Calculated properties

[DFT-r2SCAN] CrO(SeO4) [P-1], at 600 K: cubic force at classical thermal amplitudes (% of harmonic) = 23, four-phonon share of heat-carrying phonon scattering in per cent = 35, percentage of lattice thermal conductivity from wave-like tunnelling = 27
[r²SCAN+rVV10] Cd2P2Se6 [R-3], at 300 K: cubic force at classical thermal amplitudes (% of harmonic) = 17, four-phonon share of heat-carrying phonon scattering in per cent = 14, percentage of lattice thermal conductivity from wave-like tunnelling = 9
[r²SCAN+rVV10] Cu2Ga2Te3S [C2], at 600 K: cubic force at classical thermal amplitudes (% of harmonic) = 30, four-phonon share of heat-carrying phonon scattering in per cent = 23, percentage of lattice thermal conductivity from wave-like tunnelling = 3
[DFT-r2SCAN] CaTcO3 [Pnma], at 300 K: cubic force at classical thermal amplitudes (% of harmonic) = 15, four-phonon share of heat-carrying phonon scattering in per cent = 8, percentage of lattice thermal conductivity from wave-like tunnelling = 5
[DFT-r2SCAN] NaInSe2 [R-3m], at 300 K: cubic force at classical thermal amplitudes (% of harmonic) = 25, four-phonon share of heat-carrying phonon scattering in per cent = 13, percentage of lattice thermal conductivity from wave-like tunnelling = 9
[r²SCAN+rVV10] InSbSe [Cm], at 300 K: cubic force at classical thermal amplitudes (% of harmonic) = 18, four-phonon share of heat-carrying phonon scattering in per cent = 16, percentage of lattice thermal conductivity from wave-like tunnelling = 1
[DFT-r2SCAN] Al2Se3 [Cc], at 600 K: cubic force at classical thermal amplitudes (% of harmonic) = 24, four-phonon share of heat-carrying phonon scattering in per cent = 19, percentage of lattice thermal conductivity from wave-like tunnelling = 6
[r²SCAN+rVV10] ordered BaTe0.2S0.8 [C2/m], at 600 K: cubic force at classical thermal amplitudes (% of harmonic) = 27, four-phonon share of heat-carrying phonon scattering in per cent = 11, percentage of lattice thermal conductivity from wave-like tunnelling = 13